First-principles data

Task: estimate the SevenNet-0 (machine-learned potential) result for the (001) surface plane of Mo-Ni compound MoNi<sub>2</sub> (space group Cmcm) (thickness t = 4.2 Å).
Answer: surface energy γ 1.80 J/m2

Q: What does DFT-r2SCAN give for the (100) surface plane of Yb-Rh compound YbRh (space group Pm-3m) (a half-occupied layer of Yb termination above Rh)?
A: The surface energy γ is 1.72 J/m2.

Task: estimate the DFT-r2SCAN result for the (001) surface plane of calcium palladium germanide Ca<sub>2</sub>Pd<sub>6</sub>Ge (space group C2/m) (3 Pd termination above Ca).
Answer: surface energy γ 1.02 J/m2

Q: What does DFT-r2SCAN give for Ca<sub>4</sub>Sc<sub>2</sub>Pb<sub>2</sub>CO(001) surface (space group P4/mmm)?
A: The surface energy γ is 0.83 J/m2.

Task: estimate the r²SCAN+U result for the (010) surface plane of fenaksite (KNaFeSi<sub>4</sub>O<sub>10</sub>) (O (out of 3 O) termination above Si, 2 O (out of 3 O) and KO<sub>2</sub>).
Answer: surface energy γ 0.58 J/m2

Task: estimate the DFT-r2SCAN result for the (110) surface of Ti2GaGe3 (space group Amm2) (7.7 Å film).
Answer: surface energy γ 1.34 J/m2

Q: What does r²SCAN+rVV10 give for Ca<sub>8</sub>GeSb(001) surface (space group P4mm)?
A: The surface energy γ is 0.64 J/m2.

Q: What does r²SCAN+rVV10 give for the (110) surface plane of potassium tin selenide K<sub>2</sub>SnSe<sub>3</sub> (space group P-1) (K termination above Se)?
A: The surface energy γ is 0.22 J/m2.

Task: estimate the r²SCAN+rVV10 result for the (131) surface plane of lead bismuth telluride Pb<sub>3</sub>Bi<sub>2</sub>Te<sub>6</sub> (space group Fddd).
Answer: surface energy γ 0.36 J/m2

Q: What does DFT-r2SCAN give for the (211) surface of half-Heusler MgPdSb (space group F-43m)?
A: The surface energy γ is 1.00 J/m2.

Q: What does DFT-r2SCAN give for the (11-20) surface plane of titanium gallium antimonide Ti<sub>5</sub>GaSb<sub>3</sub> (space group P6<sub>3</sub>/mcm)?
A: The surface energy γ is 1.42 J/m2.

Q: What does DFT-r2SCAN give for the (11-24) surface plane of titanium beryllium silicide TiBeSi (space group P6<sub>3</sub>/mmc)?
A: The surface energy γ is 2.09 J/m2.

Task: estimate the DFT-r2SCAN result for the (2-1-13) surface plane of bismuth magnesium iron oxide BiMg<sub>2</sub>FeO<sub>6</sub> (space group R3) (remark: may be polar).
Answer: surface energy γ 0.96 J/m2

Task: estimate the DFT-r2SCAN result for Sr<sub>2</sub>Br<sub>3</sub>F<sub>13</sub>(011) surface (space group P-1) (remark: perhaps lowered by a distortion).
Answer: surface energy γ 0.19 J/m2

Task: estimate the DFT-r2SCAN result for Ga<sub>6</sub>ON<sub>5</sub>(11-20) surface (space group R3m).
Answer: surface energy γ 1.74 J/m2

Q: What does DFT-r2SCAN give for the (331) surface plane of Li-Cu-Sn compound Li<sub>2</sub>CuSn (space group F-43m)?
A: The surface energy γ is 0.82 J/m2.

Q: What does DFT-r2SCAN give for the (001) surface plane of gallium aluminum arsenide Ga<sub>2</sub>AlAs<sub>3</sub> (space group I-4m2)?
A: The surface energy γ is 0.96 J/m2.

Q: What does DFT-r2SCAN give for the (10-11) surface plane of barium strontium tantalum oxide Ba<sub>3</sub>SrTa<sub>2</sub>O<sub>9</sub> (space group P6<sub>3</sub>/m) (remark: perhaps lowered by a distortion)?
A: The surface energy γ is 1.00 J/m2.

Task: estimate the r²SCAN+rVV10 result for the (013) surface of NbIBr3 (space group Immm).
Answer: surface energy γ 0.15 J/m2

Q: What does DFT-r2SCAN give for the (10-11) surface plane of Ba-Ga-Al compound Ba<sub>3</sub>Ga<sub>2</sub>Al<sub>3</sub> (space group P6<sub>3</sub>/mmc) (a half-occupied layer of Ba termination above Ba and Al)?
A: The surface energy γ is 0.73 J/m2.

Q: What does DFT-r2SCAN give for the (10-10) surface plane of barium platinum fluoride BaPtF<sub>6</sub> (space group R-3m) (F termination above 2 F and BaPt)?
A: The surface energy γ is 0.34 J/m2.

Q: What does r²SCAN+rVV10 give for the (10-17) surface plane of cadmium iodide CdI (space group R-3m)?
A: The surface energy γ is 0.21 J/m2.

Task: estimate the r²SCAN+rVV10 result for the (10-12) surface plane of Sc-Ta-W-Re compound Sc<sub>2</sub>Ta<sub>2</sub>W<sub>3</sub>Re<sub>2</sub> (space group P-3m1).
Answer: surface energy γ 2.69 J/m2

Task: estimate the r²SCAN+rVV10 result for the (001) surface of Hg2Cd2ZnTe5 (space group I-4m2) (remark: may be polar).
Answer: surface energy γ 1.06 J/m2